Simulation summary

Cu$_{2}$CdI$_{4}$ [#121] by DFT (r2SCAN) -> bulk elastic modulus 21 GPa